DFT results

| Formula | Space group | Theory | Result |
|---|---|---|---|
| V2GaC | P63/mmc | HSEsol | volume of the conventional unit cell (Z = 2) 90.62 Å³; volume per atom 11.33 Å³ |
| rhombohedral NaYSTe | R3m, #160 | MACE-MPA-0 (machine-learned potential) | volume of the conventional unit cell (hexagonal axes) 343.0 Å³; number of atoms in the cell 12 |
| wurtzite mercuric selenide | - | SCAN+rVV10 | volume of the conventional unit cell (4 atoms) 115.5 Å³ |
| tetragonal Zn₂Pd₉Co | P4/mmm, #123 | DFT-r2SCAN | volume of the conventional unit cell (Z = 1) 173.0 Å³ |
| trigonal In₂Cu₃ScO₆ | P3̄m1, #164 | DFT-PBEsol | volume of the conventional unit cell 159.1 Å³; number of atoms in the cell 12 |
| Mo8CuAg | P-1 | PET-OMAD-S (machine-learned potential) | volume of the conventional unit cell 151.7 Å³; number of formula units Z 1 |
| rhombohedral AlScLa₂O₆ | R3̄, #148 | rSCAN | volume of the conventional unit cell (hexagonal axes, Z = 3) 360.6 Å³ |
| rhombohedral cesium iodate | R3m, #160 | optB88-vdW | volume of the conventional unit cell (hexagonal axes, 15 atoms) 302.4 Å³ |
| RbKAg2Te2 | P-3m1 | DFT-r2SCAN | volume of the conventional unit cell (6 atoms) 198.8 Å³; volume per atom 33.13 Å³ |
| cubic antiperovskite ZnNi₃N | - | SevenNet-0 (machine-learned potential) | volume of the conventional unit cell 52.54 Å³; number of atoms in the cell 5 |
| hexagonal Mg₅Ag | P6̄2m, #189 | DFT-HSE06 | volume of the conventional unit cell (6 atoms) 125.8 Å³; volume per atom 20.97 Å³ |
| monoclinic strontium sulfate | P2₁/m, #11 | DFT-PBE | volume of the conventional unit cell (Z = 2) 175.3 Å³; volume per atom 14.61 Å³ |
| trigonal Cu₂RhSc | P3, #143 | DFT-r2SCAN | volume of the conventional unit cell (Z = 18) 1014 Å³ |
| monoclinic AlLa₂SbTe₆ | Cm, #8 | MACE-MPA-0+D3(BJ) (machine-learned potential) | volume of the conventional unit cell 692.5 Å³; number of formula units Z 2 |
| Hf4Ni4BiSb3 | Amm2 | r2SCAN+rVV10 | volume of the conventional unit cell 501.2 Å³; number of formula units Z 2; volume per atom 20.88 Å³ |
| wurtzite boron phosphide | - | DFT-r2SCAN | volume of the conventional unit cell (4 atoms) 46.55 Å³ |